DFT results

HfZrSeS₅ (space group Pm) / HSE06+SOC / intrinsic conductivity per unit relaxation time (σ/τ) at T = 900 K: 0.00023 ×10¹⁸ per Ω m s
Sr₂CaAsN (space group Imma) / r2SCAN+SOC (remark: The undoped crystal's own electrons and holes change the coefficient by 10 μV/K or more up to 10¹⁸ per cm³ at 900 K, and the second set's often at heavier doping and lower temperature too. Those values hang on the gap, and on giving electrons and holes the same relaxation time. r2SCAN usually makes a gap too narrow. HSE06 gives these bands a gap of 1.09 eV) / intrinsic conductivity per unit relaxation time (σ/τ) at T = 600 K: 0.0023 ×10¹⁸ per Ω m s / intrinsic conductivity per unit relaxation time (σ/τ) at T = 900 K: 0.048 ×10¹⁸ per Ω m s
Ba2MgSeO6 (space group Fm-3m) / r2SCAN+SOC / intrinsic conductivity per unit relaxation time (σ/τ) at T = 900 K: 0.0012 ×10¹⁸ per Ω m s
SiTe (space group Cm) / r2SCAN+SOC (remark: The undoped crystal's own electrons and holes change the coefficient by 10 μV/K or more up to 10¹⁸ per cm³ at 600 K and up to 10¹⁹ at 900 K, and the second set's often at heavier doping and lower temperature too. Those values, of which some even have their sign reversed, hang on the gap, and on giving electrons and holes the same relaxation time. r2SCAN usually makes a gap too narrow. HSE06 gives these bands a gap of 0.92 eV) / largest principal value of the undoped σ/τ tensor at 300 K: 5.4e-05 ×10¹⁸ per Ω m s / largest principal value of the undoped σ/τ tensor at 600 K: 0.064 ×10¹⁸ per Ω m s / largest principal value of the undoped σ/τ tensor at 900 K: 0.87 ×10¹⁸ per Ω m s / relaxation-time-normalized conductivity at 300 K (undoped, second-highest principal value): 1.5e-05 ×10¹⁸ per Ω m s / relaxation-time-normalized conductivity at 600 K (undoped, second-highest principal value): 0.019 ×10¹⁸ per Ω m s / relaxation-time-normalized conductivity at 900 K (undoped, second-highest principal value): 0.26 ×10¹⁸ per Ω m s
Ba₂Cu₂ThS₅ (barium copper thorium sulfide) (space group C2/m) / HSE06+SOC / largest principal value of the undoped σ/τ tensor at 900 K: 0.00025 ×10¹⁸ per Ω m s / relaxation-time-normalized conductivity at 900 K (undoped, second-highest principal value): 0.00016 ×10¹⁸ per Ω m s / intrinsic conductivity per relaxation time σ/τ at 900 K along the least conductive axis: 6.2e-05 ×10¹⁸ per Ω m s
Ag₃SeO₃F₃ (space group R3) / HSE06+SOC / intrinsic conductivity per unit relaxation time (σ/τ) at T = 600 K: 0.0015 ×10¹⁸ per Ω m s / intrinsic conductivity per unit relaxation time (σ/τ) at T = 900 K: 0.053 ×10¹⁸ per Ω m s
FeRuP₄ (iron ruthenium phosphide) (space group P2/m) / HSE06+SOC / intrinsic conductivity per unit relaxation time (σ/τ) at T = 600 K: 0.00018 ×10¹⁸ per Ω m s / intrinsic conductivity per unit relaxation time (σ/τ) at T = 900 K: 0.012 ×10¹⁸ per Ω m s
PdGeS (space group Pca2₁) / HSE06+SOC / relaxation-time-normalized electrical conductivity of the undoped crystal parallel to the c axis at 300 K: 0.00038 ×10¹⁸ per Ω m s / relaxation-time-normalized electrical conductivity of the undoped crystal parallel to the c axis at 600 K: 0.097 ×10¹⁸ per Ω m s / relaxation-time-normalized electrical conductivity of the undoped crystal parallel to the c axis at 900 K: 0.80 ×10¹⁸ per Ω m s